Calculated properties

zirconium tantalum silicide (ZrTa₇Si₈) in Pmmm by DFT (r2SCAN) => cell volume (Z = 1) 255.3 Å³, volume per atom 15.95 Å³